Calculations on WNb11 (Cmmm) with GGA-PBEsol yield a cell volume of 415.8 Å³ and a number of atoms in the cell of 24. With r²SCAN, we obtain for GaRuZr (P-62m) a cell volume of 151.1 Å³ and a number of atoms in the cell of 9. With r²SCAN, we obtain for Al2InP3 (Imm2) a cell volume (12 atoms) of 264.5 Å³. With r²SCAN+rVV10, we obtain for GdRb3Cl6 (P2_1/c) a cell volume of 668.0 Å³ and a number of formula units Z of 2.